| crystal | space group | case | functional | valence band maximum below the vacuum level [eV] |
|---|---|---|---|---|
| LaVO4 | P21/c | (102) surface, ending in 2 O (out of LaVO4) over LaVO2 (out of LaVO4) and LaVO4, from the bulk band edges | DFT-r2SCAN | 7.70 |